Computed values

r2SCAN+rVV10 run on YN(100) (Fm3̄m)/InGaO₃(101̄2) (P6₃/mmc) stack finished: ideal work of separation = 1.71 J/m2, shortest nearest-neighbour distance across the interface = 2.19 Å, interface dipole Δ = -2.63 eV
r2SCAN+rVV10 run on I4mm BaSrTi2O6(110) [perovskite (100)] on F-43m CdS(110) finished: ideal work of separation = 0.738 J/m2, shortest nearest-neighbour distance across the interface = 2.37 Å, interface dipole Δ = -0.812 eV
r2SCAN+rVV10 run on Fm-3m YB12(100) on Pnma La2TiO5(100), fit 3 (remark: this method failed a lab check: work of separation) finished: ideal work of separation = 1.80 J/m2
r2SCAN+rVV10 run on ZnTe(110) (F4̄3m)/BaMg₂Bi₂(0001) (P3̄m1) stack finished: ideal work of separation = 0.488 J/m2, shortest nearest-neighbour distance across the interface = 2.75 Å, interface dipole Δ = 0.823 eV
r2SCAN+rVV10 run on ZnSiAs₂(100) (I4̄2d)/AlInN₂(100) (Pmc2₁) [wurtzite (11-20)] stack finished: ideal work of separation = 1.38 J/m2, shortest nearest-neighbour distance across the interface = 1.91 Å, interface dipole Δ = 1.08 eV
r2SCAN+rVV10 run on Sr(101̄0) (P6₃/mmc)/Ti₃Se₄(112̄0) (P6₃/m) stack finished: ideal work of separation = 1.29 J/m2, shortest nearest-neighbour distance across the interface = 3.01 Å, contact potential difference Φ(Sr) − Φ(Ti₃Se₄) = -1.82 eV
r2SCAN+rVV10 run on Pnma SnS(100) on Pnnm InS(100), fit 3 finished: ideal work of separation = 0.147 J/m2, shortest nearest-neighbour distance across the interface = 3.09 Å, interface dipole Δ = -0.691 eV
r2SCAN+rVV10 run on RuGe(110) (P2₁3)/Ca₃PN(110) (Pm3̄m) stack finished: ideal work of separation = 1.87 J/m2, shortest nearest-neighbour distance across the interface = 1.95 Å, interface dipole Δ = 3.69 eV
r2SCAN+rVV10 run on Cu₂GeTe₃(010) (Imm2)/GeO₂(110) (P4₂/mnm) stack, fit 2 (remark: this method failed a lab check: work of separation) finished: ideal work of separation = 0.327 J/m2
r2SCAN+rVV10 run on Pnma NiGe(101) on Fm-3m Mg2Si(111) (remark: this method failed a lab check: work of separation) finished: ideal work of separation = 1.76 J/m2
r2SCAN+rVV10 run on YB₆(111) (Pm3̄m)/GeS(100) (Pnma) stack (remark: this method failed a lab check: work of separation) finished: ideal work of separation = 0.54 J/m2
r2SCAN+rVV10 run on Cu₂CdSiS₄(010) (Pmn2₁)/Te₃SeO₈(001) (P1̄) stack finished: ideal work of separation = 0.334 J/m2, shortest nearest-neighbour distance across the interface = 2.21 Å, interface dipole Δ = 0.795 eV
r2SCAN+rVV10 run on BAs(110) (F4̄3m)/Ga₂AsP(100) (P4̄m2) [zincblende (110)] stack finished: ideal work of separation = 1.22 J/m2, shortest nearest-neighbour distance across the interface = 2.03 Å, interface dipole Δ = 0.21 eV
r2SCAN+rVV10 run on Ba₅Ta₄O₁₅(0001) (P3̄m1)/InGaO₃(0001) (P6₃/mmc) stack finished: ideal work of separation = 0.26 J/m2, shortest nearest-neighbour distance across the interface = 2.96 Å, interface dipole Δ = 0.80 eV
r2SCAN+rVV10 run on CdS(112̄0) (P6₃mc)/Ag₂GeS₃(100) (Cmc2₁) stack finished: ideal work of separation = 0.771 J/m2, shortest nearest-neighbour distance across the interface = 2.50 Å, interface dipole Δ = 0.326 eV
r2SCAN+rVV10 run on Sb₂Te₃(0001) (R3̄m)/HfO₂(100) (Pca2₁) stack finished: ideal work of separation = 0.35 J/m2, shortest nearest-neighbour distance across the interface = 3.20 Å, interface dipole Δ = -0.45 eV